{"formula": "60.4In2O3–12.6Ga2O3–19.8ZnO–7.2Al2O3 glass (mol%)", "xc": "r²SCAN+rVV10", "remark": "a learned potential made the glass", "isochoric specific heat capacity from harmonic phonons at 100 K [J/g·K]": 0.178, "isochoric specific heat capacity from harmonic phonons at 150 K [J/g·K]": 0.258, "isochoric specific heat capacity from harmonic phonons at 200 K [J/g·K]": 0.320, "isochoric specific heat capacity from harmonic phonons at 250 K [J/g·K]": 0.365, "isochoric specific heat capacity from harmonic phonons at 300 K [J/g·K]": 0.398, "isochoric specific heat capacity from harmonic phonons at 400 K [J/g·K]": 0.439}
{"formula": "As39Sb24Se37 glass", "xc": "r²SCAN+rVV10", "remark": "a learned potential made the glass", "isochoric specific heat capacity from harmonic phonons at 500 K [J/g·K]": 0.280, "isochoric specific heat capacity from harmonic phonons at 600 K [J/g·K]": 0.281}
{"formula": "48.1In2O3–51.9ZnO glass (mol%)", "xc": "r²SCAN+rVV10", "remark": "a learned potential made the glass", "isochoric specific heat capacity from harmonic phonons at 500 K [J/g·K]": 0.448, "isochoric specific heat capacity from harmonic phonons at 600 K [J/g·K]": 0.460}
{"formula": "glassy Zr78Si22", "xc": "r2SCAN", "remark": "a learned potential made the glass", "isochoric specific heat capacity from harmonic phonons at 500 K [J/g·K]": 0.315, "isochoric specific heat capacity from harmonic phonons at 600 K [J/g·K]": 0.317}
{"formula": "Ge30Sb19Sn12Te39 glass", "xc": "r²SCAN+rVV10", "remark": "a learned potential made the glass", "isochoric specific heat capacity from harmonic phonons at 500 K [J/g·K]": 0.227, "isochoric specific heat capacity from harmonic phonons at 600 K [J/g·K]": 0.227}
{"formula": "57ZrO2–21.8HfO2–17.6BaO–3.6Sc2O3 glass (mol%)", "xc": "r²SCAN+rVV10", "remark": "a learned potential made the glass", "isochoric specific heat capacity from harmonic phonons at 100 K [J/g·K]": 0.162, "isochoric specific heat capacity from harmonic phonons at 150 K [J/g·K]": 0.242, "isochoric specific heat capacity from harmonic phonons at 200 K [J/g·K]": 0.303, "isochoric specific heat capacity from harmonic phonons at 250 K [J/g·K]": 0.347, "isochoric specific heat capacity from harmonic phonons at 300 K [J/g·K]": 0.378, "isochoric specific heat capacity from harmonic phonons at 400 K [J/g·K]": 0.418}
{"formula": "Si57H43 glass (density 1.706 g/cm³)", "xc": "r²SCAN+rVV10", "remark": "a learned potential made the glass", "isochoric specific heat capacity from harmonic phonons at 500 K [J/g·K]": 1.15, "isochoric specific heat capacity from harmonic phonons at 600 K [J/g·K]": 1.21}
{"formula": "glassy Zr63Al22Cu15", "xc": "r2SCAN", "remark": "a learned potential made the glass", "isochoric specific heat capacity from harmonic phonons at 500 K [J/g·K]": 0.334, "isochoric specific heat capacity from harmonic phonons at 600 K [J/g·K]": 0.337}